First-principles data

Compound & Space group & Theory & Sb quadrupolar coupling constant C_Q (absolute value) [MHz] & Position of the highest-frequency peak in the antimony NQR spectrum [MHz] & EFG tensor eigenvalue V_zz for P [×10²¹ V/m²] & (V_xx − V_yy)/V_zz at the P site \\
\hline
orthorhombic CoSbP & Pbca, #61 & r²SCAN & 129 & 37.0 & -6.87 & 0.38 \\